First-principles data

[r2SCAN+SOC] orthorhombic intermetallic TiMo₆ (Fmmm): average DOS within approximately ±0.2 eV of the Fermi level = 0.669 states/eV per atom
[LAK] trigonal zirconium carbide (Zr₂C) (P-3m1): average DOS within approximately ±0.2 eV of the Fermi level = 0.574 states/eV per atom, average electron speed at the Fermi level = 3.431 10⁵ m/s
[HSE12s] Ag7Cu2 (C2/m): average DOS within approximately ±0.2 eV of the Fermi level = 0.228 states/eV per atom
[SOGGA] tetragonal titanium zinc silicide (Ti₃Zn₂Si) (P4/mmm), on the lattice of Ti3Zn2Ga: average DOS within approximately ±0.2 eV of the Fermi level = 0.975 states/eV per atom
[LDA] tetragonal intermetallic TaPt₈ (I4/mmm): average DOS within approximately ±0.2 eV of the Fermi level = 0.874 states/eV per atom
[HSEsol] alpha-WC, +1.5% biaxial strain in the (11-20) plane, other dimensions held: average DOS within approximately ±0.2 eV of the Fermi level = 0.085 states/eV per atom, elastic strain energy = 15.66 meV per atom, average in-plane stress (tensile positive) = 15.97 GPa
[LDA] orthorhombic TiZrAs₂Te₂ (100) (Imm2), 7.2 Å film: average DOS within approximately ±0.2 eV of the Fermi level = 0.507 states/eV per atom
[r²SCAN] tetragonal RbGeTe₂ (I4/mcm): average DOS within approximately ±0.2 eV of the Fermi level = 0.290 states/eV per atom
[HSE06] orthorhombic barium scandium oxide (Ba₂ScO₃) (Immm), +0.75% uniaxial strain along [001]: average DOS within approximately ±0.2 eV of the Fermi level = 0.105 states/eV per atom, elastic strain energy = 0.391 meV per atom, uniaxial tensile stress (negative in compression) = 0.903 GPa
[PBEsol] tetragonal intermetallic YScAuAg (110) (P4mm), 9.7 Å film: average DOS within approximately ±0.2 eV of the Fermi level = 0.901 states/eV per atom
[SCAN+rVV10] tetragonal yttrium manganese platinum phosphide (YMnPtP₂) (I-4m2): average DOS within approximately ±0.2 eV of the Fermi level = 0.403 states/eV per atom
[PBEsol] Cr3Si-type PtV₃, +2.4% biaxial strain in the (001) plane, other dimensions held: average DOS within approximately ±0.2 eV of the Fermi level = 1.498 states/eV per atom, elastic strain energy = 26.16 meV per atom, average in-plane stress (tensile positive) = 12.11 GPa
[rMS-RPBEl] tetragonal Co₂CaB₂N (I4/mmm): average DOS within approximately ±0.2 eV of the Fermi level = 0.479 states/eV per atom, spin polarisation in the vicinity of the Fermi level = -61.68 %, highest spin moment of any atom = 0.551 μ_B
[PBEsol] tetragonal intermetallic PtAg₂Zn₃ (P4/mmm): average DOS within approximately ±0.2 eV of the Fermi level = 0.244 states/eV per atom
[optB88-vdW] tetragonal scandium titanium nitride (Sc₄TiN₅) (I4/mmm): average DOS within approximately ±0.2 eV of the Fermi level = 0.164 states/eV per atom
[rev-vdW-DF2] A15 V₃Ge (Pm-3n), -1.5% uniaxial strain along [001]: average DOS within approximately ±0.2 eV of the Fermi level = 1.540 states/eV per atom, elastic strain energy = 1.225 meV per atom, uniaxial tensile stress (negative in compression) = -2.986 GPa